First-principles data

DFT (r2SCAN) predicts that beta-Li3TaO4 in C2/c, No. 15 has a mean on site force constant (Li) of 55 N/m, a mean on site force constant (Ta) of 604 N/m and a mean on site force constant (O) of 223 N/m.